When Ti2Sn3S5Se5 [#8] (+4.5% biaxial strain in the (001) plane) is calculated with r2SCAN+D3(BJ), the volume is 24.4 A^3/atom. When In3P2As [P-3m1] (+1% uniaxial strain along [0001], other dimensions held) is calculated with MS-B86bl, the DOS within ~0.2 eV of EF is 0.460 states/eV per atom.